Simulation summary

Ba4InTaO8 (Cmmm) / r²SCAN / ε_∞: 4.09 / lattice contribution to the permittivity ε_latt: 20.0 / RI: 2.02 / refractive index anisotropy (Δn): 0.028 / R (below E_g): 0.114 / high-frequency polarizability α_∞: 28.1 Å³ per formula unit
NiCs2P2S6 (P21/c) / HSE06 / ε_∞: 4.12 / RI: 2.03 / refractive index anisotropy (Δn): 0.310 / R (below E_g): 0.115 / high-frequency polarizability α_∞: 34.6 Å³ per formula unit
Mn(PO4)F (P-1) / HSE06 / ε_∞: 4.34 / RI: 2.08 / refractive index anisotropy (Δn): 0.271 / R (below E_g): 0.124 / high-frequency polarizability α_∞: 9.82 Å³ per formula unit
GaAlP2O8 (C2) / r²SCAN / ε_∞: 2.30 / lattice contribution to the permittivity ε_latt: 1.95 / RI: 1.52 / refractive index anisotropy (Δn): 0.008 / R (below E_g): 0.042 / high-frequency polarizability α_∞: 12.4 Å³ per formula unit
BiGeTe3 (P-31m) / r²SCAN and r²SCAN+rVV10 / ε_∞: 14.8 / lattice contribution to the permittivity ε_latt: 13.6 / RI: 3.85 / refractive index anisotropy (Δn): 0.778 / R (below E_g): 0.345 / high-frequency polarizability α_∞: 33.4 Å³ per formula unit
CoCaBaN2 (C2/m) / r²SCAN and HSE06 / ε_∞: 6.64 / lattice contribution to the permittivity ε_latt: 12.7 / RI: 2.58 / refractive index anisotropy (Δn): 0.551 / R (below E_g): 0.194 / high-frequency polarizability α_∞: 14.9 Å³ per formula unit
Ca2Hf7O16 (R-3) / r²SCAN / ε_∞: 4.24 / lattice contribution to the permittivity ε_latt: 14.3 / RI: 2.06 / refractive index anisotropy (Δn): 0.016 / R (below E_g): 0.120 / high-frequency polarizability α_∞: 37.7 Å³ per formula unit
CoRb2S2 (Ibam) / r²SCAN+rVV10 and HSE06 / ε_∞: 3.78 / lattice contribution to the permittivity ε_latt: 3.08 / RI: 1.94 / refractive index anisotropy (Δn): 0.233 / R (below E_g): 0.103 / high-frequency polarizability α_∞: 15.8 Å³ per formula unit